We ran r2SCAN+rVV10 on Al(111) on Pd4Se(110) and found that its work of separation per unit area is 4.55 J/m^2, its smallest cross-interface atomic separation is 2.46 Å and its work function difference (Al minus Pd4Se) is -0.502 eV.
When BaZrO3(110) on Cu2ZnGeS4(110) is calculated with r2SCAN+rVV10, the work of separation per unit area is 1.12 J/m^2, the smallest cross-interface atomic separation is 1.89 Å and the interface dipole (ID) is -1.49 eV.
When CaAgAs(10-10) on Bi2Te2S(0001) is calculated with r2SCAN+rVV10, the work of separation per unit area is 0.70 J/m^2 and the smallest cross-interface atomic separation is 3.17 Å.
We ran r2SCAN+rVV10 on F-43m ZnSe(100) on Pmc21 AlInN2(100) [wurtzite (11-20)] and found that its work of separation per unit area is 1.60 J/m^2, its smallest cross-interface atomic separation is 1.92 Å and its interface dipole (ID) is 0.11 eV.
We ran r2SCAN+rVV10 on Fm-3m CdF2(111) on F-43m ZnS(111)A, fit 2 and found that its work of separation per unit area is 0.860 J/m^2, its smallest cross-interface atomic separation is 2.09 Å and its interface dipole (ID) is 0.0544 eV.
We ran r2SCAN+rVV10 on NaCl(110) on Ba3As2O8(0001), fit 4 and found that its work of separation per unit area is 0.527 J/m^2, its smallest cross-interface atomic separation is 2.22 Å and its interface dipole (ID) is 2.10 eV.
When MnAs(10-10) on YPd3(100) is calculated with r2SCAN+rVV10, the work of separation per unit area is 2.58 J/m^2, the smallest cross-interface atomic separation is 2.38 Å and the work function difference (MnAs minus YPd3) is 0.10 eV.
When AgMg(110) on top of B-terminated MgB2(10−14) is calculated with r2SCAN+rVV10, the interface separation energy is 1.63 J/m^2, the work of adhesion (capped at twice the metal surface energy) is 1.63 J/m^2, the angle of contact is 61 degrees and the interfacial distance is 1.34 Å.
We ran r2SCAN+rVV10 on Pm-3m HoHg(100) on Fm-3m KBr(100) (remark: this method failed a lab check: work of separation) and found that its work of separation per unit area is 0.354 J/m^2.
We ran r2SCAN+rVV10 on Ir2P(111) on ZrSe2(0001) (remark: this method failed a lab check: work of separation) and found that its work of separation per unit area is 1.44 J/m^2.
We ran r2SCAN+rVV10 on Fm-3m InTe(110) on R-3c LaCuO3(11-20) and found that its work of separation per unit area is 1.63 J/m^2, its smallest cross-interface atomic separation is 2.05 Å and its work function difference (InTe minus LaCuO3) is -1.55 eV.
When KAuO2(011) on CuBS2(110) is calculated with r2SCAN+rVV10, the work of separation per unit area is 0.465 J/m^2, the smallest cross-interface atomic separation is 1.46 Å and the interface dipole (ID) is -1.60 eV.
We ran r2SCAN+rVV10 on P42/nmc ZrO2(001) on Fm-3m MgO(100) and found that its work of separation per unit area is 0.92 J/m^2, its smallest cross-interface atomic separation is 2.01 Å and its interface dipole (ID) is 1.05 eV.
We ran r2SCAN+rVV10 on YNi2(100) on Po(100) and found that its work of separation per unit area is 2.35 J/m^2, its smallest cross-interface atomic separation is 2.52 Å and its work function difference (YNi2 minus Po) is -1.82 eV.
We ran r2SCAN+rVV10 on trigonal Si3N4(10-10) on AlInN2(100) [wurtzite (11-20)] and found that its work of separation per unit area is 3.32 J/m^2, its smallest cross-interface atomic separation is 1.75 Å and its interface dipole (ID) is 2.49 eV.
We ran r2SCAN+rVV10 on NiAl(110) on top of ZrO2-terminated BaZrO3(001) (remark: this method failed a lab check: a work of adhesion's change between two substrates) and found that its interface separation energy is 1.30 J/m^2, its work of adhesion (capped at twice the metal surface energy) is 1.30 J/m^2 and its angle of contact is 110 degrees.
When Au(100) on SrTe(100), fit 2 is calculated with r2SCAN+rVV10 (remark: this method failed a lab check: work of separation), the work of separation per unit area is 1.10 J/m^2.
When SrSn(010) on PtAl(110) is calculated with r2SCAN+rVV10, the work of separation per unit area is 1.85 J/m^2, the smallest cross-interface atomic separation is 2.71 Å and the work function difference (SrSn minus PtAl) is -2.77 eV.
We ran r2SCAN+rVV10 on Immm CsS(011) on P63/mmc MoSe2(0001) and found that its work of separation per unit area is 0.254 J/m^2, its smallest cross-interface atomic separation is 3.59 Å and its interface dipole (ID) is -1.38 eV.
When Al(111) on hexagonal Si3N4(0001) is calculated with r2SCAN+rVV10 (remark: this method failed a lab check: work of separation), the work of separation per unit area is 2.62 J/m^2.
We ran r2SCAN+rVV10 on MoSi2(001) on CaPtO3(011) (remark: this method failed a lab check: work of separation) and found that its work of separation per unit area is 4.52 J/m^2.
When Pd20Te7(10-11) on Ag(111) is calculated with r2SCAN+rVV10, the work of separation per unit area is 2.25 J/m^2, the smallest cross-interface atomic separation is 2.66 Å and the work function difference (Pd20Te7 minus Ag) is 0.263 eV.
When Ia-3 Lu2O3(100) on P-421m AgYTe2(001) is calculated with r2SCAN+rVV10, the work of separation per unit area is 1.67 J/m^2, the smallest cross-interface atomic separation is 2.10 Å and the interface dipole (ID) is -0.697 eV.
We ran r2SCAN+rVV10 on CaMg2As2(0001) on MgGeO3(110) and found that its work of separation per unit area is 0.81 J/m^2, its smallest cross-interface atomic separation is 1.97 Å and its interface dipole (ID) is 0.05 eV.